DFT results

| formula | symmetry | method | remark | unit cell volume (Z = 4) [Å³] | volume per atom [Å³] |
|---|---|---|---|---|---|
| MnTe | P4$_{2}$/mnm, tetragonal | MS-B86bl | not the ground state | 275.2 | 34.41 |